First-principles data

Y₁₂TlSn₃ (space group #123); r2SCAN-L; cell volume V (16 atoms) 451.2 Å³
Mg₇Ni₁₆GaO₃₂ (space group #121); r2SCAN+U; unit cell volume 1117 Å³; number of atoms in the cell 112
margarosanite (Ca₂PbSi₃O₉); r²SCAN; volume of the conventional unit cell (Z = 2) 393.9 Å³
Na₂MgH₄ (space group #142); r²SCAN; unit cell volume 679.3 Å³; number of formula units Z 8
Pd8Zr12N9 (space group R-3); r²SCAN; unit cell volume (hexagonal axes, 87 atoms) 1218 Å³
RbLaSiO₄ (space group #19); r²SCAN; unit cell volume (Z = 4) 406.0 Å³
LaPt₄Au (space group #216); r²SCAN; cell volume 445.0 Å³; number of atoms in the cell 24
GaAl3P3Sb (space group Pmm2); r²SCAN; unit cell volume 179.8 Å³; number of atoms in the cell 8
Ag2AlBS4 (space group I-4); B3LYP; volume of the conventional unit cell (16 atoms) 312.8 Å³; volume per atom 19.55 Å³
K₄Mg₄H₃F₉ (space group #223); r²SCAN; unit cell volume 507.2 Å³; number of formula units Z 2
RbAuI₂Cl₂ (space group #14); r2SCAN+rVV10; conventional cell volume 461.8 Å³; number of atoms in the cell 12
gamma-silicon nitride; revTPSS; unit cell volume (Z = 8) 466.4 Å³
BaCrF₅ (space group #19); r2SCAN+U; cell volume V (28 atoms) 390.9 Å³
CaCu₂SiSe₄ (space group #23); PET-OMat-S+D3(BJ) (machine-learned potential); unit cell volume 332.1 Å³; number of atoms in the cell 16
Ba₂Sr₂Au₄As₃P (space group #5); GGA-PBEsol (remark: doubtful: it relaxed to a cell whose proportions differ from the given one's by over 8%); cell volume V 603.8 Å³; number of formula units Z 2
Sc2RuIr (space group Fm-3m); r²SCAN; unit cell volume 262.1 Å³; number of atoms in the cell 16; volume per atom 16.38 Å³
BaSrZrTiO₆ (space group #216); SevenNet-0 (machine-learned potential); cell volume (40 atoms) 553.4 Å³
güggenite (MgCu₂O₃); MACE-MPA-0 (machine-learned potential); conventional cell volume (12 atoms) 124.6 Å³
CsSrF3 (space group Pm-3m); GGA-PBEsol; unit cell volume (5 atoms) 106.6 Å³; volume per atom 21.32 Å³
In₂SbSe (space group #141); r²SCAN; unit-cell volume (Z = 4) 423.5 Å³
Ca₅(O₂)₄Cl₂ (space group #5); r²SCAN; cell volume 462.0 Å³; number of formula units Z 2
AgGaNb₂S₅ (space group #5); r2SCAN+rVV10; unit cell volume 744.5 Å³; number of formula units Z 4
magnesium silicon phosphide (space group #8); LDA; volume of the conventional unit cell 326.2 Å³; number of atoms in the cell 16
Hf₃Te₅ (space group #12); r2SCAN+rVV10; cell volume (32 atoms) 913.9 Å³; volume per atom 28.56 Å³
Cu2Hg2Sc2TeS5 (space group P1); PET-OMAD-S (machine-learned potential); unit-cell volume (12 atoms) 276.4 Å³
Cd₄La₃CePd₈ (space group #166); MS-B86bl; conventional cell volume (hexagonal axes, 48 atoms) 1042 Å³; volume per atom 21.71 Å³
Zn₂SeS (space group #115); GGA-PBE; cell volume 87.02 Å³; number of formula units Z 1
CsRbTiBr₃I₃ (space group #5); GGA-PBE; unit-cell volume 718.5 Å³; number of atoms in the cell 18
lithium disulfide (space group #187); GGA-PBEsol; cell volume V (4 atoms) 65.46 Å³; volume per atom 16.37 Å³
Cu₂CdSnSTe₃ (space group #8); HSE; unit cell volume 448.2 Å³; number of formula units Z 2
Ge2SiN4 (space group I-42d); GGA-PBEsol; unit cell volume (28 atoms) 303.2 Å³; volume per atom 10.83 Å³
Y₄SbSe₃ (space group #139); r²SCAN; unit-cell volume (16 atoms) 407.8 Å³